First-principles data

Formula & Space group & Functional & Remark & Result \\
\hline
As2OS2 & P-1 & r²SCAN+rVV10 & - & closest As–O contact distance 1.82 angstrom; closest As–S contact distance 2.26 angstrom \\
V9Mo & C2/m & r2SCAN & - & Drude plasma energy ħΩ_p 4.52 eV; square root of the mean-square Fermi velocity 2.93 ×10⁵ m/s; plasma frequency along the direction where it is lowest 4.26 eV; largest intraband plasma frequency 4.71 eV \\
ZnNbHf2 & P4/mmm & r2SCAN & - & principal component of the electric field gradient at the hafnium site 6.06 ×10²¹ V/m²; asymmetry parameter of the electric field gradient at Hf 0.45; Hf quadrupolar coupling constant C_Q (absolute value) 494 MHz; highest Hf NQR frequency 104 MHz; principal component of the electric field gradient at the niobium site -4.13 ×10²¹ V/m²; asymmetry parameter of the electric field gradient at Nb 0.00 \\
SrAu4Ga & Cmcm & r2SCAN & - & interband contribution to ε_2 at 0.5 eV 78; interband contribution to ε_2 at 0.75 eV 67; interband contribution to ε_2 at 1 eV 49; interband contribution to ε_2 at 1.25 eV 38; interband contribution to ε_2 at 1.5 eV 25; interband contribution to ε_2 at 2 eV 15 \\
P21/c La2SiO5(010) on Fm-3m Ir(111) & - & r²SCAN+rVV10 & this method missed its lab check & out-of-plane ε_∞ of the film 3.66 \\
Ni3Sn4(100)/MnAs(10-10) & - & r²SCAN+rVV10 & - & W_sep 1.59 J/m2; minimum atom–atom distance between film and substrate 2.28 angstrom; Φ(Ni3Sn4) − Φ(MnAs) -0.38 eV \\
Hg3SiS2F6 & P-3m1 & r²SCAN+rVV10 & - & Hg 5d electron count per atom (filled states) 9.9; DOS-weighted average of E − E_VBM over occupied Hg 5d states -4.91 eV; Si 3p electron count per atom (filled states) 0.6; DOS-weighted average of E − E_VBM over occupied Si 3p states -3.93 eV; S 3p electron count per atom (filled states) 4.6; DOS-weighted average of E − E_VBM over occupied S 3p states -1.82 eV \\
Mn2Pd9In & P4/mmm & r2SCAN & - & stiffness coefficient c11 200 GPa; stiffness coefficient c12 143 GPa; stiffness coefficient c13 143 GPa; stiffness coefficient c33 196 GPa; stiffness coefficient c44 78.0 GPa; stiffness coefficient c66 75.5 GPa \\